Computed values

Crystal  Space group  Method  Result
CsBe2PH2  Cmcm  DFT (r2SCAN)  cell volume 427.0 Å³; number of formula units Z 4
NbP  Fm3̄m, no. 225  DFT (PBEsol)  unit cell volume (Z = 4) 126.6 Å³; volume per atom 15.82 Å³
Cs₂N₃Cl  P4/mbm, no. 127  r2SCAN+rVV10  unit cell volume (Z = 2) 302.4 Å³; volume per atom 25.20 Å³
PtHf₃S₇Te  R3m, no. 160  MACE-MPA-0 (machine-learned potential)  unit-cell volume (hexagonal axes) 833.8 Å³; number of formula units Z 3
InTlO₂Br₂  P2/c, no. 13  r2SCAN+rVV10  cell volume V (Z = 2) 264.4 Å³
ZrO₂  P4₂/nmc, no. 137  DFT (r2SCAN)  cell volume (Z = 2) 67.80 Å³; volume per atom 11.30 Å³
Ta2Co  I4/mcm  PET-OMAD-S (machine-learned potential)  unit cell volume (12 atoms) 180.8 Å³
orthorhombic Ba2SiO4  Pnma  hybrid DFT (HSE06)  volume of the conventional unit cell 448.6 Å³; number of atoms in the cell 28
Ni₄MgY  F4̄3m, no. 216  DFT (PBE)  unit cell volume (24 atoms) 344.4 Å³
BeSi2Sb2  Pmma  r2SCAN+rVV10  cell volume (80 atoms) 1858 Å³; volume per atom 23.22 Å³
CrPbS₂Cl  Pnma, no. 62  DFT (PBE)  unit cell volume (Z = 4) 444.6 Å³
TaON  P2₁3, no. 198  DFT (r2SCAN)  unit cell volume 125.5 Å³; number of formula units Z 4